Computed values

tetragonal AgMg2InTe4 [I-42m], hydrogen interstitial (H_i), Δμ at the growth limit of lowest defect ΔH_f by r²SCAN+rVV10 with HSE06 band edges => defect formation energy E^f for a mid-gap Fermi level 1.80 eV
triclinic CuAl2SbO6 [P-1] by r²SCAN+rVV10 => mean atomic volume 10.1 Å3/atom